Computed values

| crystal | symmetry | theory | E<sub>hull</sub> [meV/atom] | cohesive energy [eV per atom] | D(E<sub>F</sub>) [per eV per atom] | unrenormalized Sommerfeld coefficient γ<sub>0</sub> [mJ/(mol K²)] | density [g/cm^3] |
|---|---|---|---|---|---|---|---|
| Y<sub>4</sub>NiSe<sub>3</sub> | Cmmm | r2SCAN | 45 | 5.20 | 0.50 | 9.44 | 5.68 |
| Ba<sub>5</sub>YS<sub>6</sub> | C2/m | r2SCAN+rVV10 | 27 | 5.23 | 0.22 | 6.1 | 4.46 |